Computed values

- ZnCdSi2Sb2P2 (C2, #5): LDA mean electron effective mass 0.15 m_e